DFT results

We ran r2SCAN meta-GGA on dilute-limit Cu incorporation in Rh₈Ca₃B₆ (Fmmm) (remark: it replaces Rh) and found that its E_sol at the solubility limit is 0.77 eV and its volume change is -1.9 Å³ per solute atom.
We ran HSE06 hybrid DFT on MgZn₂La₄ (R3̄m) and found that its mean density of states in a window of roughly ±0.2 eV centred on E_F is 0.898 states/eV per atom.